Calculated properties

Formula & Symmetry & Functional & Seebeck tensor component Saa at 600 K without doping [μV K⁻¹] & Seebeck tensor component Saa at 900 K without doping [μV K⁻¹] & Seebeck coefficient along b at zero doping and T = 600 K [μV K⁻¹] & Seebeck coefficient along b at zero doping and T = 900 K [μV K⁻¹] & Sc (undoped, 600 K) [μV K⁻¹] & Sc (undoped, 900 K) [μV K⁻¹] \\
\hline
ScNbIr₂Sb₂ & Pmn2₁ & HSE06 with spin–orbit coupling & 352 & 212 & -881 & -614 & -296 & -242 \\